DFT results

We ran MACE-MPA-0 (machine-learned potential) on Fe₃Mn (#221) (remark: without LO-TO splitting) and found that its top zone-centre optical mode is 162 cm⁻¹.
When hole-type charge carriers in TlClO₄ (thallous perchlorate) (#62) is calculated with r2SCAN+SOC, the thermoelectric power at 600 K and a carrier density of 1e+18 cm⁻³ is 731 μV/K, the thermoelectric power at 600 K and a carrier density of 1e+19 cm⁻³ is 533 μV/K, the thermoelectric power at 600 K and a carrier density of 1e+20 cm⁻³ is 336 μV/K and the thermoelectric power at 600 K and a carrier density of 1e+21 cm⁻³ is 154 μV/K.
When MgCdO2 (Pmmn) is calculated with r²SCAN (remark: without LO-TO splitting), the top zone-centre optical mode is 521 cm⁻¹.
We ran r²SCAN on NaZn(OH)₃ (sodium zinc trihydroxide) (#106) and found that its ΔE_hull is 0.0 meV atom⁻¹, its crystal binding energy relative to isolated atoms is 3.63 eV atom⁻¹ and its mass density is 3.05 g/cm^3.
When R3m MoS₂(0001) covered by P6̄m2 WN(0001), lattice match 2 is calculated with r2SCAN+rVV10 (remark: this method failed a lab check: work of separation), the ideal work of separation is 1.69 J m-2.
We ran r²SCAN on Pd₄NaP₂ (#65) and found that its Drude plasma frequency is 4.16 eV, its r.m.s. Fermi speed is 5.52 ×10⁵ m/s, its product of electrical resistivity ρ and carrier mean free path λ is 16.9 ×10⁻¹⁶ Ω m², its plasma frequency along the direction where it is lowest is 3.69 eV, its maximum plasma frequency is 4.66 eV and its resistivity scaling figure of merit ρλ for the best axis is 13.9 ×10⁻¹⁶ Ω m².
When a substitutional tellurium impurity at the arsenic site (Te(As)) (next to 4 In) in ordered In₀.₈₇₅Ga₀.₁₂₅As (#119) (substitution level 1/16) is calculated with PBEsol, the ΔE_sub is 0.33 eV.
When a-Si₀.₀₈C₀.₆₃N₀.₀₇H₀.₂₂ (density 1.987 g/cm³) is calculated with r2SCAN+rVV10 (remark: a learned potential made the glass), the Young's modulus E is 134.186 GPa, the mean coordination number is 3.179, the mean bond length is 1.532 Å, the formation energy per atom is 0.174 eV atom⁻¹ and the pressure is 0.817 GPa.
When Nb₃TaSbN₃ (#8) is calculated with PBEsol, the density of states within about 0.2 eV of the Fermi energy is 0.275 states/eV per atom, the Hill shear modulus is 89.58 GPa, the Young's modulus (Voigt–Reuss–Hill average) is 226.0 GPa, the Voigt-Reuss-Hill Poisson ratio ν_VRH is 0.262, the aggregate compressional wave velocity VP is 5.498 km/s and the isotropic aggregate VS is 3.124 km/s.
We ran r²SCAN on Pt₁₅Mn₄Ta (#123) and found that its Fermi-level density of states g(EF) in the presence of SOC is 0.66 per eV per atom and its cohesive energy Ec including the spin-orbit interaction is 5.44 eV atom⁻¹.
When AgMgGaF6 (P-31c) is calculated with r²SCAN, the ΔE_hull is 28 meV atom⁻¹, the crystal binding energy relative to isolated atoms is 4.23 eV atom⁻¹ and the mass density is 4.35 g/cm^3.
We ran r²SCAN on the 121Sb Mössbauer spectrum of CaBiSbO6 (P-31c) and found that its Sb IS vs. InSb is 7.90 mm/s, its signed quadrupole coupling constant (QCC) of Sb is -1.78 mm/s, its electric field gradient (EFG) Vzz at antimony nuclei is 4.07 ×10²¹ V/m² and its ηQ(Sb) is 0.00.